{"compound": "C13H8Br2ClNO", "space_group": "P-1", "method": "r2SCAN+rVV10", "electron effective mass me* at 10° from a [m₀]": 4.7, "me* at 11° from the (010) plane normal [m₀]": 15, "electron effective mass me* at 3° from the (001) normal [m₀]": 42}
{"compound": "triclinic Nb2Li6O7", "space_group": "P-1", "method": "r2SCAN shifted to the HSE06 gap", "calculated absorption onset relative to the band gap [eV]": 0.24, "photon energy hν at the 10 per micron onset of direct absorption [eV]": 3.26, "direct absorption coefficient at 589 nm [per μm]": 1.5, "ideal PCE at 0.5 μm absorber thickness (direct transitions only) [%]": 23.3}
{"compound": "cubic Rb3P6N11", "space_group": "P4132", "method": "DFT-r2SCAN", "main component Vzz of the EFG tensor at P [×10²¹ V/m²]": 4.73, "P quadrupolar asymmetry parameter ηQ": 0.73}
{"compound": "monoclinic Sn5GeSi3C3", "space_group": "Cm", "system": "+1% (010) biaxial strain", "method": "CHGNet 0.3.0 (machine-learned potential)", "lowest optical phonon frequency at Γ (imaginary shown as negative) [cm^-1]": 23.75}
{"compound": "monoclinic Tl2ScLuSe4", "space_group": "P2/m", "method": "WC", "remark": "doubtful: it includes the strain energy of another functional's geometry", "ΔHf [eV/atom]": -1.27}
{"compound": "orthorhombic CuYLaSi3", "space_group": "Fmmm", "method": "DFT-r2SCAN", "main component Vzz of the EFG tensor at La [×10²¹ V/m²]": -1.40, "La quadrupolar asymmetry parameter ηQ": 0.43, "La quadrupolar coupling constant CQ (absolute value) [MHz]": 6.97, "highest La NQR frequency [MHz]": 1.47, "main component Vzz of the EFG tensor at Y [×10²¹ V/m²]": -1.01, "Y quadrupolar asymmetry parameter ηQ": 0.96}
{"compound": "triclinic Al2InB28", "space_group": "P1", "method": "DFT-r2SCAN", "B0 [GPa]": 190}
{"compound": "tetragonal Al2Pd5Ca3", "space_group": "P4/mbm", "method": "DFT-r2SCAN", "reflectivity (450 nm) [%]": 51, "reflectivity (550 nm) [%]": 70, "reflectivity (633 nm) [%]": 72, "reflectivity (650 nm) [%]": 73}